Simulation summary

Formula  Symmetry  System  Functional  Remark  Result
orthorhombic silver indium disulfide  Pmn21, No. 31  -  rev-vdW-DF2  -  electronic DOS in a window of about ±0.2 eV centered on the Fermi energy 0.076 states/eV per atom
tetragonal Mo5Nb2Ta  I4/mmm, No. 139  biaxial ε∥ = -1%, (001) plane  HSE06  -  electronic DOS in a window of about ±0.2 eV centered on the Fermi energy 0.446 states/eV per atom; E(ε) − E(0) 5.410 meV per atom; mean in-plane stress σ∥ (positive = tensile) -5.407 GPa
tetragonal RuNbTa2  P4/mmm, No. 123  biaxial ε∥ = -0.75%, (100) plane  OFR2  -  electronic DOS in a window of about ±0.2 eV centered on the Fermi energy 0.500 states/eV per atom; Fermi velocity averaged over the Fermi surface 5.542 10⁵ m/s; E(ε) − E(0) 2.430 meV per atom; mean in-plane stress σ∥ (positive = tensile) -2.601 GPa
tetragonal Ir3ZrY2  P4/mmm, No. 123  biaxial ε∥ = -2%, (001) plane  LAK  doubtful  electronic DOS in a window of about ±0.2 eV centered on the Fermi energy 0.328 states/eV per atom
rhombohedral AgAu2RhMg4(11-20) surface  R-3m, No. 166  9.1 Å thick film  PBEsol  doubtful  electronic DOS in a window of about ±0.2 eV centered on the Fermi energy 0.461 states/eV per atom
hexagonal InMo2C  P-6m2, No. 187  -  SCAN  -  electronic DOS in a window of about ±0.2 eV centered on the Fermi energy 0.540 states/eV per atom; Fermi velocity averaged over the Fermi surface 3.954 10⁵ m/s
cubic InHf3B  Pm-3m, No. 221  -  HSE06  -  electronic DOS in a window of about ±0.2 eV centered on the Fermi energy 0.379 states/eV per atom; Hill-averaged shear modulus GH 100.7 GPa; E_Hill 240.8 GPa; elastic stiffness c11 304.7 GPa; elastic stiffness c12 45.80 GPa; elastic stiffness c44 85.00 GPa
orthorhombic In2Pd3Au  Amm2, No. 38  with the lattice vectors of AuAg3In2  PBEsol  -  electronic DOS in a window of about ±0.2 eV centered on the Fermi energy 0.441 states/eV per atom; polarization-averaged intraband plasma energy 5.902 eV; direction-averaged ρλ 10.96 10⁻¹⁶ Ω m²
tetragonal ordered NbW0.8Mo0.2(110) surface  P4/mmm, No. 123  6.8 Å thick film  PBEsol  doubtful  electronic DOS in a window of about ±0.2 eV centered on the Fermi energy 1.018 states/eV per atom
Sr2In3Bi2  C2/m  (100) surface, 16.8 Å film  r²SCAN  -  electronic DOS in a window of about ±0.2 eV centered on the Fermi energy 0.396 states/eV per atom
Mo2P3  C2/m  -  PBEsol  -  electronic DOS in a window of about ±0.2 eV centered on the Fermi energy 0.381 states/eV per atom
monoclinic CuCs2Te2  C2/m, No. 12  -  r²SCAN  -  electronic DOS in a window of about ±0.2 eV centered on the Fermi energy 0.420 states/eV per atom
monoclinic ordered CaZn0.5Cd1.5GaAl  C2, No. 5  under +2.25% shear between [001] and [010]  HSE06  -  electronic DOS in a window of about ±0.2 eV centered on the Fermi energy 0.263 states/eV per atom; E(ε) − E(0) 1.108 meV per atom; shear stress component 0.718 GPa
tetragonal GaNiCo2  P4/mmm, No. 123  -  r²SCAN  -  electronic DOS in a window of about ±0.2 eV centered on the Fermi energy 0.728 states/eV per atom; Fermi velocity averaged over the Fermi surface 2.383 10⁵ m/s; spin polarization around the Fermi energy -55.94 %; maximum atom-resolved spin moment 1.717 μ_B
Ca2Ag  I4/mcm  -  HSE06  -  electronic DOS in a window of about ±0.2 eV centered on the Fermi energy 0.567 states/eV per atom
cubic stannous selenide  Pm-3m, No. 221  -  HSE06  -  electronic DOS in a window of about ±0.2 eV centered on the Fermi energy 0.436 states/eV per atom; Fermi velocity averaged over the Fermi surface 7.151 10⁵ m/s